DFT results

DFT-PBE run on wurtzite zinc telluride finished: conventional cell volume = 118.1 Å³, number of formula units Z = 2